DFT results

[r²SCAN] cesium yttrium telluride (CsYTe2) (Cmcm, no. 63): unit-cell volume = 636.3 Å³, number of formula units Z = 4
[r²SCAN] lanthanum nickel rhodium hydride (LaNi2Rh3H6) (P3m1, no. 156): conventional cell volume (12 atoms) = 113.5 Å³, volume per atom = 9.460 Å³